First-principles data

1. Hf1 Mo1 N4 Ti2 (space group I-4m2): r2SCAN (remark: without LO-TO splitting) highest optical phonon frequency at Γ 585 1/cm
2. F6 Li1 Tl2 Y1 (space group Fm-3m): r2SCAN+rVV10 (remark: without LO-TO splitting) highest optical phonon frequency at Γ 486 1/cm
3. Ba2 Te4 Zr1 (space group I4/mmm): PET-OMat-S (machine-learned potential) (remark: without LO-TO splitting) highest optical phonon frequency at Γ 181 1/cm
4. Al3 P2 Sb1 (space group I-4m2), -0.8% biaxial strain in the (001) plane: PBEsol (remark: without LO-TO splitting) highest optical phonon frequency at Γ 416 1/cm